Task: estimate the PBEsol result for BaCdOSe (#186).
Answer: electron effective mass 0.19 m_e

Task: estimate the r2SCAN+rVV10 result for Cu₂MnSe₂SnTe₂ (#5).
Answer: electron effective mass 0.13 m_e

Task: estimate the r2SCAN+rVV10 result for Ba2SrTe3 (Immm).
Answer: electron effective mass 0.38 m_e

Task: estimate the r2SCAN result for Y2HfS5 (Pnma).
Answer: electron effective mass 0.74 m_e

Q: What does r2SCAN+rVV10 give for ordered Rb₀.₂K₀.₈I (#139)?
A: The electron effective mass is 0.34 m_e.

Q: What does HSE06+D3 give for H₃Se₂ (#1)?
A: The electron effective mass is 0.59 m_e.

Q: What does r2SCAN+rVV10 give for BiCuPdTe₃ (bismuth copper palladium telluride) (#19)?
A: The electron effective mass is 0.36 m_e.

Q: What does r2SCAN give for CaMg₂MoN₄ (calcium magnesium molybdenum nitride) (#31)?
A: The electron effective mass is 2.30 m_e.

Task: estimate the PBEsol result for SrSnHf₂O₆ (strontium tin hafnium oxide) (#123) (remark: doubtful).
Answer: electron effective mass 0.48 m_e

Task: estimate the r2SCAN+U result for ZnMo₂O₄ (zinc molybdenum oxide) (#227).
Answer: electron effective mass 0.52 m_e

Task: estimate the r2SCAN+U result for titanium trifluoride (#65).
Answer: electron effective mass 2.00 m_e

Q: What does r2SCAN give for LiCmSe₂ (#141)?
A: The electron effective mass is 0.92 m_e.